DFT results

A pair made of a germanium-on-silicon substitution and a beryllium-on-silicon substitution in 4H-silicon carbide was studied in HSE (remark: another spin is within 0.1 eV), where its magnetic moment (q = 0) equals 0 μ_B.